First-principles data

| Compound | Space group | System | Functional | Result |
|---|---|---|---|---|
| V3Ag2S6Te (10-10) surface | #189 | 4.7 Å film | r2SCAN | mean distance to the closest neighbouring atom 2.313 Å; film thickness t from the outermost nuclear positions 3.585 Å; minimum interatomic distance 2.170 Å |
| TaNb2VC2 | P3m1 | (11-20) surface, 4.6 Å film | r2SCAN | mean distance to the closest neighbouring atom 2.055 Å; film thickness t from the outermost nuclear positions 3.040 Å; minimum interatomic distance 1.960 Å |
| ordered Ti0.5Hf0.5C | #166 | on the lattice of TiVC2 | r2SCAN | mean distance to the closest neighbouring atom 2.095 Å; Hf-site bond length averaged over the 6 nearest neighbours 2.159 Å |
| Ru2WTi3 (110) surface | #123 | 6.5 Å film | r2SCAN | mean distance to the closest neighbouring atom 2.613 Å; film thickness t from the outermost nuclear positions 4.407 Å; minimum interatomic distance 2.531 Å |
| CaAt2 | P-3m1 | +3% biaxial strain in the (0001) plane, other dimensions held | HSE06+D3 | mean distance to the closest neighbouring atom 3.268 Å; minimum first-shell distance around At 3.268 Å; maximum first-shell bond length around astatine 3.268 Å |
| CsBrF6 (11-20) surface | #166 | 8.6 Å film | r2SCAN | mean distance to the closest neighbouring atom 2.046 Å; film thickness t from the outermost nuclear positions 8.409 Å; minimum interatomic distance 1.876 Å |
| fluorite-type In2Pt (311) surface | - | 9.6 Å film | r2SCAN | mean distance to the closest neighbouring atom 2.710 Å; film thickness t from the outermost nuclear positions 8.616 Å; minimum interatomic distance 2.656 Å |
| Ir3Pd3PtFe | #25 | spins up-up-down | PBEsol | mean distance to the closest neighbouring atom 2.670 Å |
| LaSrAsS | #160 | +5.4% shear strain between [11-20] and [0001] | r2SCAN | mean distance to the closest neighbouring atom 2.981 Å; minimum first-shell distance around La 2.964 Å; maximum first-shell bond length around lanthanum 3.135 Å |
| Cu2CaSi (11-20) surface | #166 | 8.1 Å film | r2SCAN | mean distance to the closest neighbouring atom 2.486 Å; film thickness t from the outermost nuclear positions 6.266 Å; minimum interatomic distance 2.346 Å |
| ordered Ga0.4Al0.6As0.8Sb0.2 (010) surface | #44 | 4.1 Å film | HSE06 | mean distance to the closest neighbouring atom 2.418 Å; film thickness t from the outermost nuclear positions 3.667 Å; minimum interatomic distance 2.382 Å |
| AlZr3C | #221 | +1% biaxial strain in the (001) plane, other dimensions held | r2SCAN | mean distance to the closest neighbouring atom 2.459 Å; minimum first-shell distance around Zr 2.259 Å; maximum first-shell bond length around zirconium 2.282 Å |